Q: What does DFT-PBEsol give for EuCa2Sn4 (Immm, no. 71)?
A: The volume of the unit cell is 414.0 Å³ and the number of atoms in the cell is 14.